| formula | space group | system | functional | result |
|---|---|---|---|---|
| Mg4Te3S | Pmm2 | Li on Mg's site | the study of a defect (r²SCAN+rVV10, against HSE06's band edges, with one trapped carrier's self-interaction removed) | defect's formation energy in mid-gap, under the growth that favours it 0.21 eV |
| Al3 N4 Sc1 | Amm2, #38 | Mg_Sc | the study of a defect (r²SCAN, against HSE06's band edges) | defect's formation energy in mid-gap, under the growth that favours it -0.16 eV |
| S2 Sc2 Te1 | Immm, #71 | Ni_i | the study of a defect (r²SCAN+rVV10, against HSE06's band edges) | defect's formation energy in mid-gap, under the growth that favours it 0.28 eV; interstitial's formation energy in mid-gap, from its element 0.28 eV |
| Sr2Hf3O8 | C2/m | interstitial Mg | the study of a defect (r²SCAN, against HSE06's band edges, with one trapped carrier's self-interaction removed) | defect's formation energy in mid-gap, under the growth that favours it -1.66 eV; interstitial's formation energy in mid-gap, from its element -1.94 eV |
| RbPSeS2 | Immm | Si on P's site | the study of a defect (r²SCAN+rVV10, against HSE06's band edges, with one trapped carrier's self-interaction removed) | defect's formation energy in mid-gap, under the growth that favours it 0.95 eV |
| Ag1 O3 Te1 | P21/m, #11 | N_O | the study of a defect (r²SCAN, against HSE06's band edges) | defect's formation energy in mid-gap, under the growth that favours it 4.08 eV |
| chalcopyrite-type ZnGeP2 | - | Sn_P | the study of a defect (r²SCAN, against HSE06's band edges) | defect's formation energy in mid-gap, under the growth that favours it 1.52 eV |
| In4GeSe4 | Pa-3 | interstitial Co | the study of a defect (r²SCAN, against HSE06's band edges) | defect's formation energy in mid-gap, under the growth that favours it 1.14 eV; interstitial's formation energy in mid-gap, from its element 0.94 eV |